Simulation summary

According to vdW-DF-cx, CdS [R3m, rhombohedral] has a volume of the unit cell (hexagonal axes) of 602.2 Å³ and a number of formula units Z of 12.